Task: estimate the DFT-PBEsol result for W3As4 [I4/mmm].
Answer: calculated band gap 0.0 eV

Q: What does DFT-r2SCAN give for W74Pt8P18 glass (remark: a learned potential made the glass; this method failed its lab check)?
A: The total thermal conductivity (100 K) is 1.92 W/(m K), the total thermal conductivity (150 K) is 2.72 W/(m K), the total thermal conductivity (200 K) is 3.49 W/(m K), the total thermal conductivity (250 K) is 4.24 W/(m K), the total thermal conductivity (400 K) is 6.52 W/(m K) and the total thermal conductivity (500 K) is 8.06 W/(m K).

Task: estimate the DFT-r2SCAN result for PrAl2Si2 [P-3m1].
Answer: nearest neighbours (Al–Si) 2.51 Å and nearest neighbours (Pr–Si) 3.08 Å

Q: What does r2SCAN+U give for the zinc manganese chromium oxide ZnMnCr2O6 [R3] (for T = 300 K)?
A: The cubic forces at classical thermal displacements percent of harmonic is 13, the four phonon percent of heat carrying phonons scattering is 7 and the tunnelling percent of conductivity is 1.

Task: estimate the r2SCAN+rVV10 shifted to the HSE06 gap result for C20H22O6 [C2].
Answer: refractive index at long wavelengths 1.70, electronic permittivity 2.89, refractive index at 589 nm 1.73, birefringence at long wavelengths 0.072, birefringence at 589 nm 0.079 and Abbe number 36

Q: What does DFT-r2SCAN give for the (103) surface of Ca2MnZn2As2O2 [I4/mmm]?
A: The surface energy is 0.7 J/m².

Q: What does DFT-HSE06 give for intermetallic WCoCu [Imm2]?
A: The lowest optical phonon at the zone centre (negative if imaginary) is 134.3 cm⁻¹.

Task: estimate the DFT-r2SCAN result for Sc3VFe8 [R3m].
Answer: site moments (V) -2.51 μB

Task: estimate the DFT-r2SCAN result for neodymium orthotantalate [C2/c] (remark: 4f levels left out).
Answer: energy above hull 0.0 meV/atom, density 8.11 g/cm³ and formation energy with spin-orbit coupling -3.479 eV/atom

Task: estimate the r2SCAN with HSE06 band edges result for a Ti-on-Pt antisite in barium platinum titanium oxide Ba4PtTi2O10 [Cmce] (under the most favorable growth conditions for the defect).
Answer: formation energy with Fermi level in mid gap 0.21 eV

Task: estimate the DFT-r2SCAN result for monosodium cyanamide [Pbcm].
Answer: highest phonon frequency 3468 cm-1, highest longitudinal phonon frequency at gamma 3467 cm-1, mean phonon frequency 735 cm-1, Debye temperature of the mean phonon frequency 1411 K, widest phonon gap 1213 cm-1 and zero point energy 136.8 meV/atom

Task: estimate the DFT-HSE06 result for K2PbSeSO8 [R3m] (remark: doubtful: the cell and its end members may not have kept one structure).
Answer: energy of mixing from K2PbS2O8 and K2PbSe2O8 in the R-3m structure 3.720 meV/atom